Simulation summary

crystal, symmetry, method, remark, result
monoclinic Gd₃P₄Pd₇, "C2/m, no. 12", r²SCAN, -, cell volume V (28 atoms) 472.1 Å³
trigonal AlGaPSb, "P3m1, no. 156", PET-OMat-S (machine-learned potential), -, unit-cell volume (4 atoms) 100.5 Å³; volume per atom 25.11 Å³
Ag2Ga2S3Se, P1, PET-OMat-S (machine-learned potential), -, volume of the conventional unit cell 183.7 Å³; number of formula units Z 1; volume per atom 22.96 Å³
Zr2NiZnAl2, C2/m, PBEsol, -, volume of the unit cell 197.8 Å³; number of atoms in the cell 12; volume per atom 16.48 Å³
monoclinic Ge₄MnTi₇, "C2/m, no. 12", PBEsol, -, cell volume V (Z = 2) 362.8 Å³
B2 CoTi, -, PBEsol, doubtful, unit cell volume (2 atoms) 25.17 Å³
RhZn3, Pmmn, r²SCAN, -, cell volume 107.8 Å³; number of atoms in the cell 8; volume per atom 13.48 Å³
W2RuNi, Pmm2, LDA, -, unit cell volume (4 atoms) 54.12 Å³
monoclinic BiSbTe₃, "C2/m, no. 12", PBE+D3(BJ), -, unit cell volume (20 atoms) 648.0 Å³; volume per atom 32.40 Å³
hexagonal BLi, "P6₃/mmc, no. 194", r2SCAN+rVV10, -, unit cell volume (4 atoms) 43.00 Å³
Li2MoO4, P-42m, r²SCAN, -, volume of the conventional unit cell 90.72 Å³; number of atoms in the cell 7
monoclinic Be₂MgSe₃, "Cc, no. 9", r2SCAN+rVV10, -, unit-cell volume (Z = 4) 473.8 Å³
cubic CaF₂, "Fm-3m, no. 225", r²SCAN, -, cell volume (12 atoms) 161.9 Å³
rhombohedral Ga₂NaPt, "R-3m, no. 166", r2SCAN+rVV10, -, conventional cell volume (hexagonal axes) 465.8 Å³; number of atoms in the cell 24
trigonal HgI₆InV, "P312, no. 149", r2SCAN+U+rVV10, -, volume of the unit cell 328.8 Å³; number of formula units Z 1
B1 InN, -, PW91, -, volume of the conventional unit cell (Z = 4) 104.4 Å³